Calculated properties

crystal & space group & method & fully quasiharmonic direction-averaged coefficient of linear thermal expansion at room temperature (r²SCAN+U) [ppm/K] & fraction of the positive contribution to thermal expansion canceled by modes with negative Grüneisen parameters at room temperature (r2SCAN+U) [%] \\
\hline
orthorhombic CaTi₂O₄ & Cmcm, #63 & r2SCAN+U & 8.4 & 0.00 \\